First-principles data

Crystal; Space group; Method; Result
AsTeF; P4/nmm, tetragonal; r2SCAN+rVV10; total magnetic moment 0.00 μB per formula unit
potassium tetrachlorochromate(II); Cmce, orthorhombic; PBE; magnetic moment 4.00 μB/formula unit